{"formula": "titanium platinum tin silicide (Ti2Pt2SnSi)", "sg": "Pm", "case": "Ti vacancy defect (VTi), Wyckoff position 1b at (0.63, 0.5, 0.88), most favourable chemical potential limit for the defect", "xc": "r2SCAN with HSE06 band edges", "charge-state -4 formation energy (EF at the VB maximum) [eV]": 4.94}